DFT results

We ran r2SCAN meta-GGA on a-Sn0.8Dy0.2O1.9 deposited on GaN (remark: a learned potential made the glass) and found that its insulator mass density ρ is 6.644 g/cm3 and its high-frequency dielectric constant of the insulator is 4.020.

When a-Ho2Mg2O5 deposited on MoSe2 monolayer is calculated with r2SCAN meta-GGA (remark: a learned potential made the glass; this method failed its lab check), the insulator mass density ρ is 6.419 g/cm3 and the high-frequency dielectric constant of the insulator is 3.458.

We ran r2SCAN meta-GGA on a-Al2Si2O7 deposited on GaN (remark: a learned potential made the glass) and found that its insulator mass density ρ is 2.38 g/cm3 and its high-frequency dielectric constant of the insulator is 2.26.